DFT results

- NaBe4SbO7 in P63mc: r2SCAN r2SCAN Eg w/o SOC 4.57 eV
- Ga2SbTe4 in P4/nnc: r2SCAN r2SCAN Eg w/o SOC 0.96 eV